When tetragonal BiRaKO₄ [I4mm] is calculated with r2SCAN, the ΔE_f is -1.79 eV atom⁻¹. When orthorhombic NiNbTa [Fddd] is calculated with r2SCAN, the ΔE_f is -0.19 eV atom⁻¹. We ran PBEsol on tetragonal Ga₅InFe₂Zr₈ [I4/mmm] and found that its ΔE_f is -0.43 eV atom⁻¹. We ran r2SCAN on orthorhombic ZnPt₂Ca₃ [Pnma] and found that its ΔE_f is -0.81 eV atom⁻¹. We ran HSE06 on Hf4CoPd [P4/mmm] and found that its ΔE_f is -0.44 eV atom⁻¹. When Mg2Pd5P [Pbam] is calculated with r2SCAN, the ΔE_f is -0.63 eV atom⁻¹. We ran r2SCAN on tetragonal Zn₂MgBa₃ [P4/mmm] and found that its ΔE_f is -0.12 eV atom⁻¹. When triclinic Li₂C₂O₂N₈·4H₂O [P-1] is calculated with r2SCAN+rVV10, the ΔE_f is -0.60 eV atom⁻¹. When rhombohedral LaKTe₂ [R3m] is calculated with PET-MAD-S 1.6 (machine-learned potential), the ΔE_f is -1.77 eV atom⁻¹. When rhombohedral BiTlS₂ [R-3m] is calculated with HSE06+D3, the ΔE_f is -0.46 eV atom⁻¹. We ran r2SCAN on rhombohedral NbScCN [R3m] and found that its ΔE_f is -1.27 eV atom⁻¹. We ran WC on monoclinic Ga₂Y₃Ge₂ [C2/m] and found that its ΔE_f is -0.83 eV atom⁻¹. We ran PBEsol on cubic Pt₆Mg₂C [Fm-3m] and found that its ΔE_f is -0.45 eV atom⁻¹. When tetragonal FeCoYSi₂ [I-4m2] is calculated with PET-OMat-S (machine-learned potential), the ΔE_f is -0.77 eV atom⁻¹. When Pt2NiCu9 [P-3m1] is calculated with LDA (remark: doubtful: it includes the strain energy of another functional's geometry), the ΔE_f is -0.04 eV atom⁻¹. When FeSi-type CrSi is calculated with revPBE+D3, the ΔE_f is -0.46 eV atom⁻¹. In experiments on it, the formation enthalpy is -53.3 kJ/mol (298 K, Knudsen effusion mass spectrometry). When tetragonal Nb₄Ta₄ZrHf [P4/m] is calculated with r2SCAN, the ΔE_f is 0.05 eV atom⁻¹. We ran PBEsol on tetragonal NiYSi [P4/nmm] and found that its ΔE_f is -0.85 eV atom⁻¹. When Ca2SiS4 [Pnma] is calculated with r2SCAN, the ΔE_f is -1.77 eV atom⁻¹. When monoclinic NpPO₄Cl [C2/m] is calculated with r2SCAN, the ΔE_f is -2.83 eV atom⁻¹. We ran r2SCAN on ZnSc26N27 [Fm-3m] and found that its ΔE_f is -2.07 eV atom⁻¹. When monoclinic Al₂Zr₅SiN [Cc] is calculated with r2SCAN, the ΔE_f is -0.92 eV atom⁻¹. When ScAgSSe [Cm] is calculated with MACE-MPA-0 (machine-learned potential), the ΔE_f is -1.15 eV atom⁻¹. We ran PET-OMat-S+D3(BJ) (machine-learned potential) on monoclinic Ga₂Al₂S₅Se [C2] and found that its ΔE_f is -0.84 eV atom⁻¹. When tetragonal BiGaPt₂Zr₂ [I-42d] is calculated with r2SCAN, the ΔE_f is -1.00 eV atom⁻¹. We ran r2SCAN on trigonal Sn₂AuPd₂ [P-3m1] and found that its ΔE_f is -0.37 eV atom⁻¹. We ran r2SCAN on orthorhombic OsPuB₄ [Cmmm] and found that its ΔE_f is -0.57 eV atom⁻¹. When orthorhombic Co₄Ti₄YDy [Cmmm] is calculated with MACE-MPA-0 (machine-learned potential), the ΔE_f is -0.32 eV atom⁻¹. When rhombohedral BaSr₂As₂O₈ [R-3m] is calculated with r2SCAN, the ΔE_f is -2.51 eV atom⁻¹. When HgC4N2H4Br2 [Imma] is calculated with r2SCAN+rVV10, the ΔE_f is -0.06 eV atom⁻¹. When Ruddlesden-Popper Zr₂Ba₃S₇ [P4₂/mnm] is calculated with PBE0, the ΔE_f is -2.12 eV atom⁻¹. We ran r2SCAN+rVV10 on monoclinic Tm₂DyTl₃Se₆ [C2/m] and found that its ΔE_f is -1.60 eV atom⁻¹.